DFT results

Formula & Space group & System & Theory & Result \\
\hline
Hf2TiS6 & C2/m & sheet, 1 layer & PBE+D3(BJ) & cleaving energy 0.42 J/m^2 \\
Nb$_4$CoGe & #124 & - & r2SCAN & logarithmic average phonon frequency ω$_{log}$ in r2SCAN 17.9 meV; London magnetic penetration depth of the defect-free crystal from r2SCAN 111 nm; clean-limit coherence length 42 nm; superconducting gap variation over the Fermi surface (r2SCAN) 37 %; λ$_{ep}$⟨(ħω)²⟩ with the r²SCAN functional 250 meV² \\
Na$_2$WReO$_6$ & #14 & - & r2SCAN+rVV10 & largest site-resolved magnetic moment 0.89 μ_B; magnetisation μ$_{0M}$ 0.00 T; absolute DOS spin polarization at E$_F$ 0.0 %; energy gain of the FM state over the most stable alternative spin configuration -168 meV per magnetic atom \\
TaNbC & P3m1 & - & r2SCAN & Debye temperature Θ$_D$ from the average sound velocity 469.1 K \\
CeSnN & #129 & - & r2SCAN & D$_{calc}$ 6.69 g cm⁻³; cohesive energy per atom 5.14 eV per atom; N(E$_F$) 0.473 per eV per atom \\
Na$_3$Mg$_2$Cd$_4$P$_5$ & #156 & - & r2SCAN & D$_{calc}$ 3.86 g cm⁻³; energy above the convex hull of competing phases 49 meV/atom; cohesive energy per atom 2.45 eV per atom \\
LiCuIn$_2$S$_4$ & #82 & - & PET-OMAD, quasi-harmonic to first order (on a structure that the potential relaxed and DFT didn't) & average linear thermal expansion coefficient at room temperature (machine-learning potential) 7.5 ×10⁻⁶ K⁻¹; linear thermal expansivity α averaged over 300–1000 K with a machine-learned force field 8.8 ×10⁻⁶ K⁻¹; Grüneisen parameter γ at room temperature (MLIP) 0.68; lattice thermal expansion coefficient (1/a)(da/dT) at room temperature with an ML potential 12.1 ×10⁻⁶ K⁻¹; b-axis CTE at room temperature (ML potential) 12.1 ×10⁻⁶ K⁻¹; α$_c$ (300 K, MLIP) -1.8 ×10⁻⁶ K⁻¹ \\
KMoF6 & P42/mcm & - & PBE & D$_{calc}$ 2.90 g cm⁻³; energy above the convex hull of competing phases -57 meV/atom; cohesive energy per atom 4.45 eV per atom \\